PBEsol+DMFT gives Sr₂NbSnO₆ (I4/m, No. 87) an electronic specific heat coefficient Cel/T of 27.14 mJ/(mol K²).
PBEsol+DMFT gives Co₃PdNi₂(101) (P4/mmm, No. 123) (film 4.9 angstroms in thickness) an electronic specific heat coefficient Cel/T of 229.50 mJ/(mol K²).
PBEsol+DMFT gives YAuNi (Imma, No. 74) an electronic specific heat coefficient Cel/T of 4.836 mJ/(mol K²).
PBEsol+DMFT gives Ni₅Pb (Cmmm, No. 65) (in the unit cell of Ni₅Ge) an electronic specific heat coefficient Cel/T of 22.338 mJ/(mol K²).
PBEsol+DMFT predicts that RhAl (P4/mmm, No. 123) (in the unit cell of AgAl) has an electronic specific heat coefficient Cel/T of 3.472 mJ/(mol K²).
PBEsol+DMFT predicts that RuTiAl (I4mm, No. 107) has an electronic specific heat coefficient Cel/T of 17.745 mJ/(mol K²).
PBEsol+DMFT gives Ca₂Rh (I4/mcm, No. 140) an electronic specific heat coefficient Cel/T of 4.164 mJ/(mol K²).
PBEsol+DMFT predicts that IrNi₆Ag₅ (Immm, No. 71) has an electronic specific heat coefficient Cel/T of 78.32 mJ/(mol K²).